First-principles data

* In4Sn(PF6)4Cl2 (space group C2): r2SCAN+rVV10 unit cell volume 1184 Å³, number of atoms in the cell 70, volume per atom 16.91 Å³
* K2TiO3 (space group Cmcm): r2SCAN+rVV10 unit cell volume (Z = 4) 373.7 Å³
* CuSnBi (space group I4mm): rev-vdW-DF2 unit cell volume 139.6 Å³, number of atoms in the cell 6, volume per atom 23.26 Å³
* Ba6Sb(BO3)3 (space group I4/mcm): DFT-HSE06 unit cell volume (Z = 8) 2815 Å³
* Ca4Co (space group Pm-3m): r2SCAN+rVV10 unit cell volume (Z = 1) 167.3 Å³, volume per atom 33.46 Å³
* In2AlGaSe6 (space group P1): DFT-r2SCAN unit cell volume 275.5 Å³, number of formula units Z 1, volume per atom 27.55 Å³
* Mg3Rh4B2 (space group P2/m): DFT-r2SCAN unit cell volume 116.9 Å³, number of atoms in the cell 9
* CsSnBiBr6 (space group P312): DFT-PBEsol unit cell volume 385.1 Å³, number of formula units Z 1
* L21 ScCu2Al: DFT-HSE06 unit cell volume 239.2 Å³, number of atoms in the cell 16
* LaYSbAs (space group R3m): DFT-PBEsol unit cell volume (hexagonal axes) 341.4 Å³, number of formula units Z 3
* Pa2O3(OH)4·5H2O (space group C2): r2SCAN+rVV10 unit cell volume (56 atoms) 560.6 Å³
* TiB12 (space group Fm-3m): PET-OMat-S (machine-learned potential) unit cell volume 397.0 Å³, number of formula units Z 4